First-principles data

Q: What does rev-vdW-DF2 give for a neutral Li interstitial defect in MgPb6S7 in P-1 (28-site supercell)?
A: The calculated largest eigenvalue gap in the neighborhood of the Fermi level is 0.685 eV and the calculated E_LUMO − E_HOMO is 0.000 eV.